Task: estimate the DFT (PBEsol) result for CdGaSbTe (R3m).
Answer: unit-cell volume (hexagonal axes, Z = 3) 375.0 Å³

Task: estimate the MS-B86bl result for RhPt2Mg3 (P4/mmm).
Answer: unit-cell volume 91.51 Å³ and number of atoms in the cell 6

Task: estimate the PET-MAD-S 1.6 (machine-learned potential) result for La₂YTaO₇ (Cmmm).
Answer: unit-cell volume 322.6 Å³ and number of atoms in the cell 22

Q: What does rVV10 give for CrNbSe₄ (P6̄m2) (remark: doubtful)?
A: The unit-cell volume (6 atoms) is 127.6 Å³.

Task: estimate the r2SCAN meta-GGA result for TiW2 (P-3m1).
Answer: unit-cell volume 47.79 Å³ and number of atoms in the cell 3

Q: What does DFT (PBEsol) give for IrPd2NiSi4 (Pm)?
A: The unit-cell volume is 221.2 Å³ and the number of formula units Z is 2.

Q: What does r2SCAN meta-GGA give for Cd4HgSeTe4 (Cm)?
A: The unit-cell volume is 678.4 Å³, the number of formula units Z is 2 and the volume per atom is 33.92 Å³.

Task: estimate the r2SCAN meta-GGA result for Ir2Co5Ni3 (P3m1).
Answer: unit-cell volume (Z = 1) 117.1 Å³